TiHf2Te2 in No. 139 / r²SCAN+D4 / unit-cell volume: 245.1 Å³ / number of atoms in the cell: 10
AmFr5O6 in No. 12 / DFT-r2SCAN / unit cell volume: 603.1 Å³ / number of formula units Z: 2
K2(N3)Br in P4/mbm / DFT-HSE06 / unit cell volume: 266.5 Å³ / number of formula units Z: 2
rock-salt HfN in Fm-3m / vdW-DF-cx / unit cell volume: 92.10 Å³ / number of atoms in the cell: 8
CaSeF in No. 12 / DFT-HSE06 / volume of the conventional unit cell: 262.4 Å³ / number of formula units Z: 4
Ba2KGe2Cl in No. 65 / DFT-r2SCAN / unit cell volume: 414.6 Å³ / number of atoms in the cell: 12
Li3Nb3Fe2OsSn3 in Imm2 / DFT-HSE06 / unit cell volume: 350.2 Å³ / number of atoms in the cell: 24
monoclinic CrSrO4 / DFT-HSE06 / conventional cell volume (Z = 4): 348.5 Å³ / volume per atom: 14.52 Å³
SnTi3O8 in No. 71 / DFT-r2SCAN / unit cell volume: 260.1 Å³ / number of atoms in the cell: 24 / volume per atom: 10.84 Å³
SrZn2Te3 in Cc / r²SCAN+rVV10 / cell volume V (24 atoms): 760.8 Å³
Mg5Al in P1 / DFT-r2SCAN / volume of the unit cell: 127.8 Å³ / number of atoms in the cell: 6
NiPtV in No. 44 / MACE-MPA-0 (machine-learned potential) / unit cell volume (6 atoms): 79.26 Å³
Mn3OF5 in No. 12 / r²SCAN+U / volume of the unit cell: 444.6 Å³ / number of formula units Z: 4
Pb2CdMgO4 in No. 107 / rVV10 / cell volume V (48 atoms): 876.7 Å³
ZnCd2MgTe4 in No. 8 / MACE-MPA-0+D3(BJ) (machine-learned potential) / unit cell volume (16 atoms): 528.3 Å³
Tl2PBi in No. 122 / DFT-PBEsol / volume of the unit cell: 524.4 Å³ / number of atoms in the cell: 16